Be₅Cu₁₅Mg₁₃ (space group Cm) by DFT-r2SCAN -> magnetic moment 0.00 μB/formula unit
pyrochlore scandium digermanate by r²SCAN+rVV10 -> magnetic moment 0.00 μB/formula unit
Ag₂LaLiP₂ (space group P3̄m1) by DFT-HSE06 -> magnetic moment 0.00 μB/formula unit
TiIn₄Lu₁₅N₂₀ (space group R3m) by DFT-r2SCAN -> magnetic moment 0.00 μB/formula unit
BaPaTaO6 (space group P-6c2) by DFT-r2SCAN -> magnetic moment 0.00 μB/formula unit
Ga₂Au₃Dy (space group P6/mmm) by DFT-PBEsol (remark: another spin order may be lower) -> magnetic moment 4.62 μB/formula unit
CaZnF4 (space group I41/a) by r²SCAN+rVV10 -> magnetic moment 0.00 μB/formula unit
TlCuZn6Be6S14 (space group R3) by r²SCANh -> magnetic moment 0.00 μB/formula unit